## NaPt₃B [P6/mmm]
PBEsol with spin–orbit coupling results
ħω_p,a: 4.9 eV
Drude plasma energy ħω_p in the c direction: 5.6 eV

## LiRh₃ [Imm2]
DFT-r2SCAN results
ħω_p,a: 8.2 eV
plasma frequency along the b axis: 5.0 eV
Drude plasma energy ħω_p in the c direction: 6.3 eV

## TlBi₂ [P6/mmm]
PBEsol with spin–orbit coupling results
ħω_p,a: 6.0 eV
Drude plasma energy ħω_p in the c direction: 6.9 eV

## Ba2Ni5Ge4 [C2/m]
DFT-r2SCAN results
plasma frequency: 3.0 eV
root-mean-square Fermi velocity: 0.34 ×10⁶ m/s
N(E_F) for both spins: 0.57 per eV per atom
total e–ph coupling constant: 0.61
λ_tr: 0.56
energy below which phonons contribute 50% of the transport coupling constant λ_tr: 9.1 meV